First-principles data

RuCoPbO₆ [P312, trigonal]
functional: HSE06 hybrid DFT
computed electronic band gap: 0.87 eV

LaGeS₃ [P2₁/c, monoclinic], conduction electrons
functional: r²SCAN with spin–orbit coupling
thermopower S with 1e+18 carriers/cm³ at 300 K: -574 μV/K
thermopower S with 1e+19 carriers/cm³ at 300 K: -378 μV/K
thermopower S with 1e+20 carriers/cm³ at 300 K: -194 μV/K
thermopower S with 1e+21 carriers/cm³ at 300 K: -64 μV/K

C₇H₁₀NO₅P [P-1, triclinic]
functional: HSE06 hybrid DFT
computed electronic band gap: 4.49 eV

B-Gd₂O₃, (100) surface plane, terminated by GdO over O, from the bulk band edges
functional: HSE06 hybrid DFT
surface ionization potential: 5.16 eV

Lu₄Cu₄Se₇S [Imm2, orthorhombic]
functional: mBJ
computed E_g^dir: 1.983 eV

C₈H₈BF₂LiN₂O₄ [P2₁/m, monoclinic]
functional: r²SCAN+rVV10
average net Bader charge per F atom: -0.87 e

GaNaK₂P₂ [Ibam, orthorhombic], conduction electrons
functional: HSE06 with spin–orbit coupling
peak τ-scaled power factor σS²/τ at 300 K under the constraint abs(S) ≥ 100 μV K⁻¹: 13 ×10¹⁰ W/(m K² s)

Co₂NiO₆ [Cmce, orthorhombic]
functional: r²SCAN+U+rVV10
nickel 3d occupation number per atom: 7.9
occupied Ni 3d band center relative to the valence band maximum: -3.69 eV
cobalt 3d occupation number per atom: 6.9
occupied Co 3d band center relative to the valence band maximum: -3.56 eV
oxygen 2p occupation number per atom: 4.8
occupied O 2p band center relative to the valence band maximum: -3.08 eV

Pt₃RhB₂ [C2/m, monoclinic]
functional: r2SCAN meta-GGA
Rh–B nearest-neighbor distance: 2.06 Å
Pt–B nearest-neighbor distance: 2.14 Å

ZnBeSi₂Sb₂P₂ [C2, monoclinic]
functional: PET-OMat-S (machine-learned potential)
atomic volume: 22.1 Å^3/atom

WYN₃ [P2₁/m, monoclinic], tungsten monovacancy
functional: r²SCAN with HSE06 band edges
zero-phonon line for hole capture in charge state +1: 1.65 eV
relaxation energy for hole capture in charge state +1: 0.63 eV
average phonon energy ⟨ħω⟩ for hole trapping at a defect of charge +1: 78 meV
classical hole capture barrier (q = +1): 0.41 eV
vertical emission energy for radiative hole capture by the +1 state: 1.02 eV
luminescence band width at 300 K for capture of a hole by the defect with charge +1: 0.55 eV

CuRh₃Y₂ [R-3m, rhombohedral]
functional: DFT (PBEsol)
enthalpy of formation: -0.63 eV/atom

U₂ThCs₃O₉ [P3m1, trigonal]
functional: HSE06 hybrid DFT
largest unsigned sphere-projected magnetic moment among uranium sites: 0.89 μ_B

Pu₂NpPaS₄ [P2/m, monoclinic]
functional: r2SCAN meta-GGA
enthalpy of formation: -2.05 eV/atom

RbPbAsCl6 [P312]
functional: r²SCAN+rVV10
m_n* parallel to the (001) plane: 0.84 m_e
electron m* (∥ c): 1.5 m_e

Re₄S₂Te₃Se₃ [Pm, monoclinic]
functional: rVV10
wavenumber of the lowest-lying optical phonon at the Brillouin zone centre (negative if imaginary): 16.65 cm⁻¹

V₂BaO₂F₈ [P-1, triclinic]
functional: r²SCAN+rVV10 and r²SCAN
frequency ω of the strongest infrared-active mode: 634 cm⁻¹
IR intensity of the most intense mode: 1194 km/mol
infrared intensity sum: 4519 km/mol
highest polar longitudinal optical phonon frequency: 1122 cm⁻¹

PtRh₂Ru [P4/mmm, tetragonal]
functional: r2SCAN meta-GGA
Im ε_inter at ħω = 3 eV: 18
Im ε_inter at ħω = 5 eV: 4.0

Pb₃MgS₃Se [R3m, rhombohedral]
functional: PET-MAD-S 1.6 (machine-learned potential)
wavenumber of the lowest-lying optical phonon at the Brillouin zone centre (negative if imaginary): 37.37 cm⁻¹

IrScMgSi [F-43m, cubic]
functional: r2SCAN meta-GGA
density: 7.831 g cm⁻³
mean nearest-neighbor separation: 2.712 Å
a-axis lattice constant: 6.263 Å
average Si-site bond length (8 nearest neighbors): 2.712 Å

GaLuF₆ [R-3, rhombohedral]
functional: SevenNet-l3i5 (machine-learned potential)
elastic stiffness constant C44: 31.20 GPa
Poisson's ratio from the Hill-averaged bulk and shear moduli: 0.037
speed of sound (longitudinal, polycrystalline): 3.388 km/s
polycrystalline shear wave velocity: 2.349 km/s
θ_D from the mean sound velocity: 302.8 K

Ir₅Mg [R32, rhombohedral]
functional: r2SCAN meta-GGA
enthalpy of formation: -0.10 eV/atom

AgLi₅Se₄ [C2/m, monoclinic]
functional: DFT (PBEsol)
enthalpy of formation: -0.83 eV/atom

P4/mmm CoPt(001) on F-43m CdS(100)
functional: r²SCAN+rVV10 with HSE06 band edges
remark: this method failed a lab check: a barrier's change between two metals on one substrate
Schottky barrier Φ_n: 0.807 eV
Schottky barrier Φ_p: 1.30 eV

In₃Te₄ [R-3m, rhombohedral], (0001) biaxial strain, ε = +1%
functional: r²SCAN+D3(BJ)
remark: without LO-TO splitting
highest-frequency Γ mode without LO–TO splitting: 155 cm⁻¹

Li2MgO2 [I41/acd], no spin
functional: r²SCAN+U
density: 2.35 g cm⁻³

BeOs₄Ti₅ [P4/mmm, tetragonal]
functional: r2SCAN meta-GGA
real part of the dielectric constant at a wavelength of 633 nm: 28
optical dielectric constant (imaginary part, 633 nm): 30

TlAs2O6 [P-31m]
functional: r2SCAN meta-GGA
C11: 265 GPa
C12: 112 GPa
C13: 40.0 GPa
C33: 106 GPa
C44: 20.4 GPa
C15: 5.9 GPa

Ca₇SiN₆ [Pbcn, orthorhombic]
functional: r2SCAN meta-GGA
EFG tensor eigenvalue V_zz for Si: -0.36 ×10²¹ V/m²
EFG asymmetry parameter η at the Si site: 1

I4/mcm TlInSe2(100) on F-43m ZnSe(111)B, fit 2
functional: r²SCAN+rVV10
work of separation W_sep: 0.499 J/m²
shortest interatomic distance across the interface: 2.39 Å
interface dipole Δ: -0.475 eV

Fm-3m Al(100) on Cmce Ba5Sb4(100)
functional: r²SCAN+rVV10 with HSE06 band edges
remark: this method failed a lab check: a barrier's change between two metals on one substrate
Schottky barrier Φ_n: 0.210 eV
Schottky barrier Φ_p: 0.504 eV

Y₃Sb [P4₂/n, tetragonal]
functional: r²SCAN+rVV10
d ln μ/d ln V of the magnetic moment μ: 0.12